Calculated properties

We ran LDA+SOC on rutile VO2 (P42/mnm) (+1.5% shear strain between [001] and [100]) and found that its N(E) within ~0.2 eV of E<sub>F</sub> is 0.667 states/eV per atom, its maximum spin magnetic moment on a single atom is 0.890 μ_B and its magnitude of the largest atomic orbital magnetic moment is 0.019 μ_B.

We ran DFT (LDA) on MnNi<sub>3</sub>Ga<sub>2</sub> (No. 164) (+0.75% biaxial strain in the (0001) plane) and found that its N(E) within ~0.2 eV of E<sub>F</sub> is 0.609 states/eV per atom, its spin polarization near the Fermi level is -26.52 % and its maximum spin magnetic moment on a single atom is 3.365 μ_B.